Computed values

GGA-PBEsol predicts that K4CdP2 [R-3m] has a cell volume V (hexagonal axes) of 736.3 Å³, a number of atoms in the cell of 21 and a volume per atom of 35.06 Å³. SevenNet-l3i5 (machine-learned potential) gives Ca4N2ClI [R-3m] a conventional cell volume (hexagonal axes) of 510.6 Å³ and a number of atoms in the cell of 24. GGA-PBE predicts that LuCo6Ge6 [P6/mmm] has a volume of the unit cell of 174.8 Å³, a number of formula units Z of 1 and a volume per atom of 13.44 Å³. r²SCAN predicts that NbCo2B4 [Immm] has a unit cell volume (Z = 2) of 117.3 Å³.